Ti2CN4 in P-3m1, #164 by PBEsol → constant-pressure heat capacity at 300 K 117.46 J/(mol K), 298.15 K entropy 106.68 J/(mol K), mean long-wavelength refractive index 3.228
CuAuIn4 intermetallic in P4/mmm, #123 by r2SCAN → constant-pressure heat capacity at 300 K 153.06 J/(mol K), 298.15 K entropy 265.92 J/(mol K)
ruthenium germanide (RuGe) in Pm-3m, #221 by PBEsol → constant-pressure heat capacity at 300 K 47.62 J/(mol K), 298.15 K entropy 60.70 J/(mol K)
zinc-blende beryllium oxide (BeO) by r2SCAN → constant-pressure heat capacity at 300 K 25.56 J/(mol K), 298.15 K entropy 13.626 J/(mol K); vs measured: BeO (P63mc): heat capacity 25.76 J/(mol K) (300 K); BeO (hexagonal, P63mc): standard entropy 3.37 cal/(mol K)
silver scandium sulfide (AgScS2) in P3m1, #156 by PBEsol (remark: doubtful: the result may have an error that comes from the set-up or the analysis) → constant-pressure heat capacity at 300 K 92.68 J/(mol K)